1. Zn₃Ca₂SrBa₆ (Cmm2), (001) plane strained biaxially by +1.5%: DFT (PBEsol) (remark: doubtful) energy relative to the unstrained structure 1.771 meV per atom
2. Pd₆ZrSc (P4/mmm): DFT (r2SCAN) real part of the dielectric constant at a wavelength of 633 nm 33, imaginary relative permittivity (2nk) at 633 nm 36